{"compound": "Sc6MnZn5", "space_group": "Immm", "method": "DFT (r2SCAN)", "energy above hull [meV/atom]": 28, "cohesive energy [eV/atom]": 3.23, "states at Fermi level [per eV per atom]": 0.84, "unenhanced Sommerfeld coefficient [mJ/(mol K²)]": 23.8, "density [g/cm³]": 4.82}
{"compound": "V2Co3Rh3", "space_group": "Pmmm", "method": "DFT (r2SCAN)", "energy above hull [meV/atom]": 38, "cohesive energy [eV/atom]": 5.21, "states at Fermi level [per eV per atom]": 0.63, "unenhanced Sommerfeld coefficient [mJ/(mol K²)]": 11.92, "density [g/cm³]": 9.77}
{"compound": "Sr8ZnSn2", "space_group": "C2/m", "method": "DFT (r2SCAN)", "energy above hull [meV/atom]": 58, "cohesive energy [eV/atom]": 2.42, "states at Fermi level [per eV per atom]": 0.37, "unenhanced Sommerfeld coefficient [mJ/(mol K²)]": 9.5, "density [g/cm³]": 3.76, "formation energy with spin-orbit coupling [eV/atom]": -0.390}
{"compound": "YZrGa3", "space_group": "Cmcm", "method": "DFT (r2SCAN)", "energy above hull [meV/atom]": 28, "cohesive energy [eV/atom]": 4.39, "states at Fermi level [per eV per atom]": 0.39, "unenhanced Sommerfeld coefficient [mJ/(mol K²)]": 4.60, "density [g/cm³]": 6.43}